{"compound": "PbCa3O5", "space_group": "P-43m", "method": "hybrid DFT (HSE06)", "volume of the conventional unit cell [Å³]": 147.5, "number of formula units Z": 1}